| Formula | Space group | Functional | Volume of the unit cell [Å³] | Number of formula units Z |
|---|---|---|---|---|
| H2IBrO2 | #1 | r2SCAN+D4 | 124.2 | 1 |
| gamma-Cu5Zn8 | - | DFT (r2SCAN) | 667.2 | 4 |